{"formula": "CsSc₃Zr₄N₈", "sg": "P3m1", "xc": "r2SCAN+rVV10", "conventional cell volume (Z = 1) [Å³]": 207.8}
{"formula": "La3Y3In3Mg2Al", "sg": "Imm2", "xc": "HSEsol", "unit cell volume [Å³]": 657.0, "number of atoms in the cell": 24}
{"formula": "Sc4AsS4", "sg": "I4/m", "xc": "HSE", "cell volume V (18 atoms) [Å³]": 361.1}
{"formula": "NaBiS2", "sg": "C2/c", "xc": "rev-vdW-DF2", "volume of the unit cell [Å³]": 377.3, "number of formula units Z": 4}
{"formula": "GeH₄", "sg": "I-43m", "xc": "SevenNet-0+D3(BJ) (machine-learned potential)", "unit cell volume [Å³]": 133.8, "number of formula units Z": 2}
{"formula": "Mg₅ZnSe₆", "sg": "P4/mmm", "xc": "GGA-PBEsol", "unit cell volume [Å³]": 239.0, "number of formula units Z": 1}
{"formula": "InGa₃P₃Sb", "sg": "P3m1", "xc": "r²SCAN", "volume of the unit cell [Å³]": 189.4, "number of formula units Z": 1, "volume per atom [Å³]": 23.68}
{"formula": "HfRuAl", "sg": "P-62m", "xc": "r²SCAN", "unit cell volume [Å³]": 149.8, "number of atoms in the cell": 9, "volume per atom [Å³]": 16.64}
{"formula": "ordered CsCl₀.₇₅Br₀.₂₅", "sg": "I4/mmm", "xc": "MACE-MPA-0 (machine-learned potential)", "cell volume [Å³]": 722.8, "number of atoms in the cell": 16}
{"formula": "Am(BF₄)₂", "sg": "C2/m", "xc": "r²SCAN", "volume of the unit cell [Å³]": 259.4, "number of atoms in the cell": 22, "volume per atom [Å³]": 11.79}
{"formula": "HgTe", "sg": "F-43m", "xc": "PET-OMAD-S+D3(BJ) (machine-learned potential)", "unit cell volume [Å³]": 266.9, "number of atoms in the cell": 8}
{"formula": "Ra2PbTeO6", "sg": "Fm-3m", "xc": "HSE", "unit cell volume [Å³]": 667.8, "number of atoms in the cell": 40}
{"formula": "manganotapiolite (MnTa₂O₆)", "xc": "HSE", "conventional cell volume [Å³]": 212.4, "number of formula units Z": 2}
{"formula": "hcp Au", "sg": "P63/mmc", "xc": "EAM (force field)", "conventional cell volume (2 atoms) [Å³]": 33.94}
{"formula": "HTT La₂CuO₄", "xc": "GGA-PBEsol", "conventional cell volume [Å³]": 185.5, "number of formula units Z": 2, "volume per atom [Å³]": 13.25}
{"formula": "FeCoNi", "sg": "I4mm", "xc": "EAM (force field)", "unit cell volume (6 atoms) [Å³]": 67.22}
{"formula": "TlFeF₃", "sg": "Cmmm", "xc": "r2SCAN+U", "conventional cell volume [Å³]": 146.2, "number of atoms in the cell": 10, "volume per atom [Å³]": 14.62}
{"formula": "Ga2Te2Se", "sg": "Cc", "xc": "r2SCAN+rVV10", "unit cell volume (Z = 4) [Å³]": 590.0}
{"formula": "ordered Ge₀.₅Si₀.₅As₀.₅P₀.₅", "sg": "P3m1", "xc": "r2SCAN+rVV10", "conventional cell volume (4 atoms) [Å³]": 89.48}
{"formula": "CuSiB₆", "sg": "Aea2", "xc": "HSEsol", "volume of the conventional unit cell (Z = 8) [Å³]": 558.1}
{"formula": "Pb₄Ge₃Si₃", "sg": "Imm2", "xc": "r²SCAN", "cell volume [Å³]": 574.1, "number of formula units Z": 2}
{"formula": "NaLaZr₂O₆", "sg": "R3", "xc": "r²SCAN", "conventional cell volume (hexagonal axes) [Å³]": 407.7, "number of formula units Z": 3}
{"formula": "Ba2Pd4As3Sb", "sg": "P-4m2", "xc": "N12", "volume of the unit cell [Å³]": 210.6, "number of formula units Z": 1, "volume per atom [Å³]": 21.06}
{"formula": "PrPdSb₂", "sg": "P4/nmm", "xc": "r2SCAN+rVV10", "unit cell volume (8 atoms) [Å³]": 199.1, "volume per atom [Å³]": 24.89}